Im-3m Ta(111) on P-3m1 Ge2As2Te5(0001) was studied in r2SCAN+rVV10 (remark: this method failed a lab check: work of separation), where its interface separation energy equals 3.10 J/m^2. Fe4B6O12S (space group Cm, #8) was studied in r2SCAN+U, where its effective mass of electrons at an angle of 16° to the normal of the (100) plane equals 33 m_0. MgHfRuIr (space group F-43m, #216) was studied in DFT-r2SCAN, where its ε1 at 633 nm equals -4.0 and its imaginary permittivity ε″ at 633 nm equals 17. Within DFT-r2SCAN, Sr2NiAgSn4 (space group Amm2) is found to have a plasma frequency of 4.18 eV, an RMS Fermi velocity of 6.62 ×10⁵ m/s, a ρλ of 19.3 ×10⁻¹⁶ Ω m², a plasma frequency along the direction where it is lowest of 3.16 eV, a Drude plasma energy (maximum over directions) of 4.71 eV and a product of resistivity and electron mean free path along the most favourable axis of 15.2 ×10⁻¹⁶ Ω m². amorphous Zr65N35 was studied in DFT-r2SCAN (remark: a learned potential made the glass; some cells are partly ordered; not converged), where its 300 K thermopower equals -0.8 μV/K. strontium copper tungstate (space group I4/m, #87) was studied in r2SCAN and HSE06, where its ν of the strongest IR band equals 622 cm⁻¹, its maximum IR mode intensity equals 3472 km/mol, its combined IR intensity of all vibrational modes equals 10850 km/mol and its highest polar LO phonon frequency equals 789 cm⁻¹. Within r2SCAN + SOC, Fr4CdAs2 (space group R-3m, #166) is found to have a r2SCAN+SOC band gap of 0.52 eV. Zr3Ni4 (space group R-3, #148) was studied in DFT-r2SCAN, where its (ρλ)_max (worst transport axis) equals 25.7 ×10⁻¹⁶ Ω m². Within DFT-r2SCAN, FeON (space group I4/mmm, #139) is found to have a shear modulus of 59.0 GPa, a modulus of elasticity in tension of 157 GPa, a Poisson's ratio of 0.33, a density of 4.51 g/cm^3, a K of 150 GPa and an AU of 1.4. Within DFT-r2SCAN, full-Heusler Fe2VAl is found to have a largest eigenvalue of κ_lat (r2SCAN, phonon BTE, T = 300 K) of 89.46 W m-1 K-1. The Y 3d level in beta-yttrium disilicate (space group C2/m, #12) (reference: yttrium, in space group 194) was studied in DFT-r2SCAN, where its EB measured from E_VBM equals 155.32 eV, its core-electron binding energy shift (ΔCEBE) equals -0.48 eV, its initial-state core-level shift equals -3.31 eV and its final-state screening contribution to the chemical shift equals 2.83 eV. fcc Cu(100) covered by CrB-type NiB(010) was studied in r2SCAN+rVV10, where its interface separation energy equals 2.82 J/m^2, its d_min (film–substrate) equals 2.28 Å and its work function of the film minus that of the substrate equals 0.596 eV. A disordered solid solution of (BaxSr1−x)2ZnWO6 (x = 0.75) (space group Fm-3m, #225) was studied in DFT-r2SCAN, where its ΔHf equals -2.70 eV per atom. Within r2SCAN+rVV10, C15H17N3O5 (space group P21, #4) is found to have a distance to the convex hull of 295 meV atom⁻¹, an atomisation energy per atom of 4.80 eV per atom and a density of 1.47 g/cm^3. Within DFT-r2SCAN, Ti3ZnCN (space group P-3m1, #164) is found to have a principal component of the electric field gradient at the nitrogen site of 0.22 ×10²¹ V/m², a N quadrupolar asymmetry parameter ηQ of 0.00, an absolute value of the nuclear quadrupole coupling constant of nitrogen of 0.110 MHz and a highest-frequency N NQR line of 0.082 MHz. Fe8Co (space group I4/mmm, #139) was studied in DFT-r2SCAN, where its first moment of the normalized iron partial phonon density of states equals 222 cm⁻¹ and its first moment of the normalized cobalt partial phonon density of states equals 225 cm⁻¹. CsRb2CuO2 (space group Pnnm) was studied in r2SCAN+rVV10 shifted to the HSE06 gap, where its long-wavelength refractive index equals 1.83, its electronic contribution to the dielectric constant equals 3.37, its refractive index n (λ = 589 nm) equals 1.90, its Δn (long-wavelength limit) equals 0.011, its birefringence at 589 nm equals 0.017 and its Abbe no. equals 18. The point defect Tl_Hg in ordered Hg0.25Zn0.75O (space group Pmn21, #31) was studied in a hydrogen-like model (on r2SCAN's band mass) (remark: a hydrogen-like estimate), where its defect donor level below the conduction band edge equals 0.01 eV and its trap depth of the deepest defect level, relative to the nearest band edge equals 0.01 eV. Within r2SCAN+rVV10, LaPd3Bi3 (space group P63/m, #176) is found to have an ε1 at 633 nm of -1.1 and an imaginary permittivity ε″ at 633 nm of 17. MnSbSe2Br (space group Pnma, #62) was studied in r2SCAN+rVV10, where its absolute value of the nuclear quadrupole coupling constant of antimony equals 231 MHz, its highest-frequency Sb NQR line equals 69.1 MHz, its principal component of the electric field gradient at the bromine site equals -13.5 ×10²¹ V/m², its Br quadrupolar asymmetry parameter ηQ equals 0.37, its absolute value of the nuclear quadrupole coupling constant of bromine equals 101 MHz and its highest-frequency Br NQR line equals 51.4 MHz. Y3MgAu2 (space group P4/mmm, #123) was studied in DFT-r2SCAN, where its density of states at the Fermi energy including spin-orbit interaction equals 0.66 per eV per atom. Within DFT-r2SCAN, RbPdRhF6 (space group Imma, #74) is found to have a TN of 40 K, a mean-field ordering temperature of 56 K, a paramagnetic Curie–Weiss temperature of -10 K, a spin wave (SW) bandwidth WSW of 21 meV, a max. magnon speed of 6.4 km/s and a velocity of the slowest spin waves of 4.2 km/s. Rb2SnSe2S (space group P-1, #2) was studied in r2SCAN+rVV10, where its hole effective mass at 5 degrees from the crystallographic a direction equals 1.6 m_0, its mh* (9° from c*) equals 4.4 m_0 and its effective mass of holes at 2° to the ac-plane normal equals 40 m_0. Within DFT-r2SCAN, VW2CN2 (space group Amm2, #38) (at the lattice parameters of NbW2CN2) is found to have an intrinsic resistivity at 300 K of 29.1 micro-ohm cm. Y10Ge3Te3 (space group P-62m, #189) was studied in DFT-r2SCAN, where its Y 4d orbital occupancy per atom equals 2.2, its occupied Y 4d band centre relative to EF equals -2.02 eV, its Ge 4s orbital occupancy per atom equals 1.4, its occupied Ge 4s band centre relative to EF equals -8.56 eV, its Ge 4p orbital occupancy per atom equals 3.2 and its occupied Ge 4p band centre relative to EF equals -2.20 eV. glassy IGZO (Ga:In:Zn = 43:31:26) was studied in r2SCAN with HSE06's shift (remark: a learned potential made the glass), where its n(633 nm) equals 2.001. Within DFT-r2SCAN, sodium orthoplumbate (space group Cmcm, #63) is found to have a density of 4.31 g/cm^3, an energy relative to the most stable decomposition products of 39 meV atom⁻¹ and an atomisation energy per atom of 3.47 eV per atom. Within DFT-HSE06, Zn2Ga2O5 (space group R3m, #160) is found to have a lowest q = 0 optical phonon frequency ν_opt (minus sign if imaginary) of 66.88 cm⁻¹. Within M11, CdSnBeSe3 (space group P21/m, #11) is found to have a calculated band gap of 4.47 eV. the LaPdHg (10-10) surface (space group P-62m, #189) (slab thickness = 13.4 Å) was studied in DFT-PBEsol, where its work function φ equals 3.14 eV. CoCu4Al2 (space group I4mm) was studied in EAM (force field), where its GH equals 30.90 GPa, its Young's modulus E in the Hill approximation equals 83.38 GPa, its elastic stiffness c11 equals 121.6 GPa, its elastic stiffness c12 equals 56.09 GPa, its elastic stiffness c13 equals 93.31 GPa and its elastic stiffness c33 equals 134.4 GPa. HfTa2Pt2S10 (space group C2/m, #12) was studied in HSE06+D3(BJ), where its average volume per atom equals 18.8 Å^3/atom.